{"compound": "ordered Pb₃Cd₂Se₂Te₀.₅S₂.₅", "space_group": "Pm", "system": "-3% uniaxial strain parallel to [100]", "method": "DFT-HSE06", "longest Cd–X distance (X = first-shell neighbor) [Å]": 3.010}
{"compound": "K₄Ti₂(O₂)₂F₈·H₂O", "space_group": "C2/c", "method": "DFT-r2SCAN", "hole effective mass along the b axis [m₀]": 14, "valence-band hole effective mass at an angle of 14° to the reciprocal axis a* [m₀]": 34}
{"compound": "CsLi₂TlCl₆", "space_group": "Cm", "method": "r2SCAN+rVV10 shifted to the HSE06 gap", "long-wavelength index of refraction": 1.75, "electronic dielectric constant": 3.07, "n(589 nm)": 1.81, "long-wavelength refractive-index anisotropy": 0.015, "Δn at 589 nm": 0.017, "Abbe value": 17}
{"compound": "SrMgCr(PO4)2", "space_group": "P-1", "method": "r2SCAN+U", "average Sr Bader charge [e]": 1.71, "average Mg Bader charge [e]": 1.78, "average Cr Bader charge [e]": 1.50, "average P Bader charge [e]": 3.87, "average O Bader charge [e]": -1.59}
{"compound": "Mg2CdZnTe4", "space_group": "P-4m2", "system": "at 3 GPa", "method": "DFT-r2SCAN", "remark": "without LO-TO splitting", "ω_max(Γ) [cm⁻¹]": 311}
{"compound": "BiPO₄", "space_group": "I4₁/amd", "method": "DFT-r2SCAN", "electron effective mass m* [m₀]": 1.10}
{"compound": "ordered Sc₁.₅In₀.₅N", "space_group": "P6₃/mmc", "method": "r2SCAN, from the optical spectrum", "free-carrier plasma energy [eV]": 4.12}
{"compound": "HfZrIr2Co2In2", "space_group": "P-4m2", "system": "-1.6% biaxial strain in the (001) plane", "method": "v2-sregTM", "net spin moment [μB/atom]": 0.25}
{"compound": "Ta₄Nb₄Mo₃", "space_group": "C2/m", "method": "DFT-r2SCAN", "plasma energy [eV]": 5.69, "root mean square (RMS) electron velocity on the Fermi surface [×10⁵ m/s]": 4.63, "λ × ρ0 [×10⁻¹⁶ Ω m²]": 7.92, "min. plasma freq. [eV]": 5.42, "Drude plasma energy (maximum over directions) [eV]": 6.10, "ρ × λ (best axis) [×10⁻¹⁶ Ω m²]": 7.08}
{"compound": "C6H4CuN5", "space_group": "P-1", "system": "(011) surface, ending in half a plane of H over H", "method": "r2SCAN+rVV10", "cleavage energy Ecl [meV/Å^2]": 15.5, "isotropic surface stress f (tensile positive) [N/m]": 0.1}
{"compound": "Hf₂TiCrN₄", "space_group": "Imma", "system": "Imma atomic arrangement with 62% mixed pairs", "method": "DFT-r2SCAN", "E_f [eV per atom]": -1.64}
{"compound": "MgGeF₆", "space_group": "Fm-3m", "method": "PET-MAD-S 1.6 (machine-learned potential)", "volume [Å³ per atom]": 13.4}
{"compound": "HfZr4Zn", "space_group": "P4/mmm", "system": "+1.5% biaxial strain in the (100) plane", "method": "PET-OMat-S (machine-learned potential)", "strain energy per atom [meV atom⁻¹]": 4.271, "⟨σ∥⟩ (tension positive) [GPa]": 2.010}
{"compound": "HfMoN₂", "space_group": "Pnma", "method": "DFT-r2SCAN", "maximum ρλ over the transport axes [×10⁻¹⁶ Ω m²]": 31.8}
{"compound": "Nb2Ni2Sn", "space_group": "Cmmm", "method": "DFT-r2SCAN", "second-order elastic constant C11 [GPa]": 286, "second-order elastic constant C12 [GPa]": 126, "second-order elastic constant C13 [GPa]": 149, "second-order elastic constant C22 [GPa]": 301, "second-order elastic constant C23 [GPa]": 102, "second-order elastic constant C33 [GPa]": 223}
{"compound": "HfGe", "space_group": "Cmcm", "method": "DFT-r2SCAN", "average QTAIM atomic volume of Hf [Å^3]": 15.2, "average QTAIM atomic volume of Ge [Å^3]": 21.1}
{"compound": "sulvanite-type Cu₃TaTe₄", "system": "antisite copper on the tantalum sublattice (CuTa), at the chemical potential limit most favorable to the defect", "method": "r2SCAN+rVV10 with HSE06 band edges", "formation energy at the VBM for charge state -3 [eV]": 4.97, "formation energy at the VBM for charge state -4 [eV]": 7.03}
{"compound": "La8As3P3N", "space_group": "R-3m", "method": "r2SCAN+rVV10", "volume [Å³ per atom]": 28.9}
{"compound": "Cu7Zn", "space_group": "Fm-3m", "method": "DFT-r2SCAN", "reflectivity at 450 nm [%]": 57, "reflectivity at 550 nm [%]": 69, "reflectivity at 633 nm [%]": 79, "reflectivity at 650 nm [%]": 82}
{"compound": "BaMnF₅", "space_group": "P2₁2₁2₁", "system": "temperature: 300 K", "method": "r2SCAN+U", "lattice contribution to the thermal conductivity [W/m·K]": 1.0, "isotopically pure lattice thermal conductivity [W/m·K]": 1.0, "lattice contribution to the thermal conductivity with 100 nm grains [W/m·K]": 0.93, "lattice component of thermal diffusivity [mm²/s]": 0.40, "heat capacity at constant volume (Cv) [MJ/(m³ K)]": 2.51, "heat-capacity-weighted anharmonic linewidth-to-frequency ratio in percent": 4.9}
{"compound": "SrCuInS₃", "space_group": "P2₁/m", "method": "DFT-r2SCAN", "K/μ": 1.88, "longitudinal sound velocity [km/s]": 4.65, "shear wave velocity [km/s]": 2.59, "Debye velocity [km/s]": 2.89, "θD [K]": 308, "lower limit of lattice thermal conductivity [W/m·K]": 0.70}
{"compound": "La₂SbS", "space_group": "R-3m", "method": "r2SCAN+rVV10", "nearest-neighbour La–S distance [Å]": 3.02, "nearest-neighbour La–Sb distance [Å]": 3.19}
{"compound": "BaSrAuP", "space_group": "F-43m", "system": "hole-type charge carriers", "method": "HSE06 + spin-orbit coupling", "(PF/τ)_max (300 K) [×10¹⁰ W/(m K² s)]": 34, "(PF/τ)_max (600 K) [×10¹⁰ W/(m K² s)]": 96, "(PF/τ)_max (900 K) [×10¹⁰ W/(m K² s)]": 150}
{"compound": "Zr₃Ti₃N", "space_group": "Fd-3m", "method": "DFT-r2SCAN", "absolute value of the nuclear quadrupole coupling constant of nitrogen [MHz]": 0.229, "highest pure quadrupole resonance frequency of nitrogen [MHz]": 0.172}
{"compound": "CO₂", "space_group": "P4₂/mnm", "system": "external pressure of 4 GPa", "method": "HSE06+D3", "volumetric change [%]": -21.73}
{"compound": "IrPtZn₄Si₂", "space_group": "P-6m2", "method": "DFT-r2SCAN", "imaginary part of the interband dielectric function at 0.5 eV": 20, "imaginary part of the interband dielectric function at 0.75 eV": 13, "imaginary part of the interband dielectric function at 1 eV": 9.0, "imaginary part of the interband dielectric function at 1.25 eV": 8.1, "imaginary part of the interband dielectric function at 1.5 eV": 12, "imaginary part of the interband dielectric function at 2 eV": 12}
{"compound": "Ti₈CN", "space_group": "Fm-3m", "method": "SevenNet-l3i5 (machine-learned potential)", "softest optical mode frequency at q = 0 (negative if unstable) [cm⁻¹]": 89.54}
{"compound": "P21 HfZrO4(001) [ferroelectric hafnia (100)] on Fm-3m BaTe(100)", "method": "r2SCAN+rVV10", "work of separation W_sep [J m⁻²]": 0.861, "minimum atom–atom distance between film and substrate [Å]": 2.81, "dipole-induced potential shift at the interface [eV]": 1.07}
{"compound": "Pd7Sn3", "space_group": "C2/m", "method": "DFT-r2SCAN", "nearest-neighbour Pd–Sn distance [Å]": 2.67}
{"compound": "LaPdAg₄", "space_group": "F-43m", "method": "DFT-r2SCAN", "B0 [GPa]": 94}
{"compound": "Hf₄Rh₃Cu", "space_group": "I4/mmm", "method": "DFT-r2SCAN", "second-order elastic constant C11 [GPa]": 239, "second-order elastic constant C12 [GPa]": 124, "second-order elastic constant C13 [GPa]": 139, "second-order elastic constant C33 [GPa]": 174, "second-order elastic constant C44 [GPa]": 55.2, "second-order elastic constant C66 [GPa]": 35.1}
{"compound": "film of Fm-3m Au(110) on Fddd SrN₆(011)", "method": "r2SCAN+rVV10", "minimum atom–atom distance between film and substrate [Å]": 2.29, "dipole-induced potential shift at the interface [eV]": 0.693}